DFT results

crystal	symmetry	functional	unit cell volume [Å³]	number of formula units Z	volume per atom [Å³]
GaFe₂CrC	No. 123	DFT (r2SCAN)	56.30	1	11.26